According to HISS, MoPtNi2 in I4/mmm has a theoretical E_gap of 0.00 eV. At the r²SCAN+rVV10 level, MnSe2 in R-3m shows a (ρλ)_max (worst transport axis) of 62.1 ×10⁻¹⁶ Ω m² and a current spin polarization of 98 %.